First-principles data

We ran r2SCAN on lanthanum palladium phosphide (LaPd2P2) (#139) and found that its cell volume V is 176.4 Å³ and its number of atoms in the cell is 10.

We ran HISS on V2RhNi intermetallic (#123) and found that its unit cell volume (4 atoms) is 49.34 Å³ and its volume per atom is 12.34 Å³.

We ran MACE-MPA-0 (machine-learned potential) on Fe2Ni intermetallic (#164) and found that its unit-cell volume is 35.11 Å³ and its number of formula units Z is 1.

We ran r2SCAN on CrK4MgMo2O12 (#147) and found that its unit cell volume is 690.4 Å³ and its number of atoms in the cell is 40.

We ran PBEsol on Cd2Sn2Bi3Sb (C2) and found that its unit cell volume is 584.2 Å³, its number of atoms in the cell is 16 and its volume per atom is 36.51 Å³.

We ran PBEsol on chalcopyrite NaPN2 (I-42d) and found that its unit-cell volume (16 atoms) is 172.9 Å³.

When scandium tungsten boride (ScWB3) (#63) is calculated with r2SCAN, the unit cell volume (20 atoms) is 198.6 Å³.

We ran r2SCAN+rVV10 on barium gallium telluride (BaGa4Te7) (#31) and found that its unit cell volume (24 atoms) is 787.0 Å³.

We ran r2SCAN on erbium silicide (ErSi2) (#191) and found that its volume of the unit cell is 55.47 Å³ and its number of formula units Z is 1.

We ran PET-MAD-S 1.6 (machine-learned potential) on La2TeSeHF (Imm2) and found that its volume of the conventional unit cell (24 atoms) is 535.1 Å³.

When potassium indium sulfide (KInS2) (#33) is calculated with PET-OMat-S (machine-learned potential), the unit cell volume is 477.5 Å³, the number of formula units Z is 4 and the volume per atom is 29.84 Å³.

When Ba3Bi4 intermetallic (#43) is calculated with r2SCAN+rVV10, the unit-cell volume (Z = 8) is 2325 Å³.

We ran PBEsol on strontium zinc bismuth hydride (SrZnBiH) (#156) and found that its volume of the unit cell is 86.74 Å³, its number of formula units Z is 1 and its volume per atom is 21.68 Å³.

When BaTiN2 (P4/nmm) is calculated with r2SCAN, the unit cell volume (Z = 2) is 127.7 Å³.

We ran LDA on S3SeZr2 (#156) and found that its unit cell volume is 131.2 Å³, its number of formula units Z is 1 and its volume per atom is 21.86 Å³.

We ran r2SCAN+rVV10 on GeLa3NaTe3 (#221) and found that its cell volume is 262.9 Å³, its number of formula units Z is 1 and its volume per atom is 32.86 Å³.

We ran PBE on LiIr2Ga intermetallic (#225) and found that its volume of the conventional unit cell is 211.7 Å³, its number of atoms in the cell is 16 and its volume per atom is 13.23 Å³.

When Ba2Ir3Pt intermetallic (#8) is calculated with PBEsol, the conventional cell volume (24 atoms) is 479.6 Å³ and the volume per atom is 19.98 Å³.

We ran HSE06 on thallium copper titanium selenide (TlCuTiSe3) (#63) and found that its unit cell volume is 543.8 Å³ and its number of formula units Z is 4.

We ran MACE-MPA-0 (machine-learned potential) on yttrium gallium nitride (YGa2N3) (#164) and found that its cell volume is 68.07 Å³, its number of atoms in the cell is 6 and its volume per atom is 11.35 Å³.

When lead mercury tin telluride (Pb2HgSnTe4) (#10) is calculated with PET-MAD-S 1.6 (machine-learned potential), the cell volume is 262.4 Å³, the number of formula units Z is 1 and the volume per atom is 32.80 Å³.

When TiIr intermetallic (#65) is calculated with MACE-MPA-0 (machine-learned potential), the volume of the conventional unit cell is 119.5 Å³ and the number of atoms in the cell is 8.

We ran PBEsol on Al3BP3Sb (#156) and found that its unit cell volume (8 atoms) is 159.3 Å³ and its volume per atom is 19.91 Å³.

When S6SeSn4Te (#8) is calculated with optPBE-vdW, the cell volume is 636.4 Å³ and the number of formula units Z is 2.

We ran r2SCAN on Cd5S3Se3Zn (#146) and found that its unit cell volume (hexagonal axes, 36 atoms) is 934.4 Å³.

When BaCaN2H2 (I4/mcm) is calculated with HSE06, the cell volume is 327.1 Å³, the number of formula units Z is 4 and the volume per atom is 13.63 Å³.

When rock-salt InN (Fm-3m) is calculated with HSE06, the unit cell volume is 99.80 Å³, the number of atoms in the cell is 8 and the volume per atom is 12.48 Å³.

We ran r2SCAN on CdNPPu (#166) and found that its unit cell volume (hexagonal axes, 24 atoms) is 446.6 Å³ and its volume per atom is 18.61 Å³.

We ran r2SCAN+rVV10 on BaTeSe (Cc) and found that its volume of the conventional unit cell (Z = 4) is 441.8 Å³ and its volume per atom is 36.82 Å³.

When lead oxide (PbO) (#62) is calculated with r2SCAN+rVV10, the volume of the unit cell (Z = 4) is 150.2 Å³ and the volume per atom is 18.78 Å³.

When Zr2SbAsTe2 (Pmmn) is calculated with r2SCAN, the unit cell volume (Z = 2) is 292.7 Å³.

We ran WC on cesium lead fluoride (CsPb2F5) (#139) and found that its volume of the unit cell is 303.5 Å³, its number of formula units Z is 2 and its volume per atom is 18.97 Å³.